Calculations on trigonal RhSe4TlZn2 [P3m1, No. 156] with hybrid DFT (HSE06) yield a unit-cell volume of 184.5 Å³ and a number of atoms in the cell of 8.
With GFN1-xTB (tight binding), we obtain for tetragonal Pt7Ta [I4/mmm, No. 139] a unit-cell volume of 266.5 Å³, a number of atoms in the cell of 16 and a volume per atom of 16.65 Å³.
Calculations on cubic perovskite F3NiTl with DFT (r2SCAN) yield a unit-cell volume (Z = 1) of 67.66 Å³.
Calculations on orthorhombic Ag2Ca3NaSb3 [Amm2, No. 38] with hybrid DFT (HSE06) yield a unit-cell volume of 470.5 Å³ and a number of atoms in the cell of 18.
Calculations on simple cubic Bi with DFT (PBE) yield a unit-cell volume of 35.24 Å³ and a number of atoms in the cell of 1.
With DFT (PBEsol), we obtain for tetragonal O2Ti [P4_2/nmc, No. 137] a unit-cell volume (Z = 2) of 58.05 Å³.
Calculations on Heusler MnNi2Sn with DFT (r2SCAN) yield a unit-cell volume (16 atoms) of 218.2 Å³.
Calculations on tetragonal C2Mg [P4_2/mnm, No. 136] with hybrid DFT (HSE06) yield a unit-cell volume of 76.32 Å³ and a number of atoms in the cell of 6.
With PET-MAD-S 1.6 (machine-learned potential), we obtain for hexagonal PZnZr [P-62m, No. 189] a unit-cell volume of 143.1 Å³ and a number of atoms in the cell of 9.
With MACE-MPA-0 (machine-learned potential), we obtain for orthorhombic CoIn2Y [Cmcm, No. 63] a unit-cell volume (16 atoms) of 333.1 Å³.
Calculations on Cd5Ga2Se8 [I-4m2] with r2SCAN+rVV10 yield a unit-cell volume of 807.9 Å³ and a number of atoms in the cell of 30.
Calculations on orthorhombic Ca5Ga6O14 [Cmc2_1, No. 36] with hybrid DFT (HSE06) yield a unit-cell volume of 1366 Å³ and a number of atoms in the cell of 100.
With PET-MAD-S 1.6 (machine-learned potential), we obtain for Ba4Mg4CuAg3 [I4mm] a unit-cell volume of 738.6 Å³ and a number of formula units Z of 2.
Calculations on Mo3B4 [Immm] with DFT (r2SCAN) yield a unit-cell volume (14 atoms) of 134.4 Å³.
With r2SCAN+rVV10, we obtain for AlNbCl8 [Immm] a unit-cell volume of 1071 Å³, a number of atoms in the cell of 40 and a volume per atom of 26.77 Å³.
Calculations on tetragonal AuCsI3 perovskite [I4/mmm, No. 139] with MS2 yield a unit-cell volume (20 atoms) of 827.8 Å³.
Calculations on orthorhombic As3Ga3InP [Pmm2, No. 25] with PET-OMAD-S+D3(BJ) (machine-learned potential) yield a unit-cell volume of 181.0 Å³, a number of formula units Z of 1 and a volume per atom of 22.63 Å³.
With DFT (LDA), we obtain for SiSn [F-43m] a unit-cell volume (8 atoms) of 207.0 Å³.
With DFT (r2SCAN), we obtain for PdPtSi2 [Pmn21] a unit-cell volume of 119.4 Å³ and a number of atoms in the cell of 8.
With rev-vdW-DF2, we obtain for tetragonal Ba4Ga5LiSe12 [P-42_1c, No. 114] a unit-cell volume of 1222 Å³ and a number of formula units Z of 2.
With rVV10, we obtain for rhombohedral HfS4Sn [R3m, No. 160] a unit-cell volume (hexagonal axes) of 410.8 Å³, a number of atoms in the cell of 18 and a volume per atom of 22.82 Å³.
With DFT (r2SCAN), we obtain for Ti2MnAl [F-43m] a unit-cell volume (16 atoms) of 251.4 Å³.
With CHGNet 0.3.0 (machine-learned potential), we obtain for rhombohedral NiO [R-3m, No. 166] a unit-cell volume (hexagonal axes, Z = 3) of 56.55 Å³.
Calculations on Nb3O2Cl5 [Pnnm] with DFT (r2SCAN) yield a unit-cell volume of 799.2 Å³ and a number of formula units Z of 4.